First-principles data

Calculations on F4Na4NiO (space group R-3m) with r²SCAN+U yield a unit cell volume (hexagonal axes, 60 atoms) of 689.4 Å³.
Calculations on B2C2La3O2 (space group C2/m) with TM yield a unit cell volume of 262.9 Å³ and a number of atoms in the cell of 18.
With DFT (r2SCAN), we obtain for GaGe (space group F-43m) a unit cell volume of 186.0 Å³ and a number of atoms in the cell of 8.
Calculations on fluorite-type lead fluoride with DFT (PBE) yield a unit cell volume (Z = 4) of 215.4 Å³ and a volume per atom of 17.95 Å³.